[r2SCAN] Pt2AlO6 (Pnnm, orthorhombic): net spin moment (with spin-orbit coupling) = 0.82 μB per formula unit